| Formula | Space group | Functional | Result |
|---|---|---|---|
| Bi4 Nb1 Ti4 | I4/m | PBEsol | volume of the conventional unit cell 399.2 Å³; number of formula units Z 2 |
| chalcopyrite CdSiAs2 | I-42d | r2SCAN | cell volume V (16 atoms) 383.5 Å³; volume per atom 23.97 Å³ |
| B1 Ni4 Sc1 | P-6m2 | r2SCAN | cell volume (Z = 1) 69.24 Å³ |
| Lu1 Pb1 Pt1 | P-62m | r2SCAN | cell volume 196.4 Å³; number of atoms in the cell 9 |
| Cu2 Pd3 | C2/m | HISS | unit cell volume 138.9 Å³; number of formula units Z 2 |
| Cl2 F1 Rb1 | P4/mmm | PET-MAD-S 1.6 (machine-learned potential) | volume of the conventional unit cell 107.6 Å³; number of formula units Z 1; volume per atom 26.90 Å³ |
| Hf1 Pt4 W1 | Pmmm | r2SCAN | volume of the unit cell (6 atoms) 95.58 Å³ |
| cubic perovskite potassium germanium iodide | - | r2SCAN | unit cell volume (5 atoms) 202.3 Å³ |
| As1 Cu1 Pb1 S3 | Pmn21 | LAK | volume of the conventional unit cell (Z = 4) 599.0 Å³ |
| fcc ruthenium | - | LDA | unit cell volume 52.67 Å³; number of atoms in the cell 4 |
| Al6 Co1 Ru1 | R3m | SevenNet-0 (machine-learned potential) | volume of the unit cell (hexagonal axes) 361.9 Å³; number of atoms in the cell 24; volume per atom 15.08 Å³ |
| G-phase MnAl12 | - | HSE06 | cell volume 408.7 Å³; number of formula units Z 2 |
| Hg4 Se2 Te3 Zn1 | Cm | r2SCAN | unit cell volume 629.7 Å³; number of atoms in the cell 20 |
| Be1 Br4 Cs1 Rb1 | P21/m | r2SCAN+rVV10 | cell volume (Z = 2) 462.3 Å³; volume per atom 33.02 Å³ |
| orthorhombic PtSi | Pnma | PBEsol | volume of the conventional unit cell 119.1 Å³; number of atoms in the cell 8 |
| Na2Hg2O2ICl | Pmma | PBE | unit cell volume (16 atoms) 400.6 Å³ |